Computed values

According to r2SCAN + SOC, monoclinic Fe$_2$PdPt$_8$ in C2/m has an upper limit of the energy product of 92 kJ/m³ and a spin magnetisation of 0.68 T.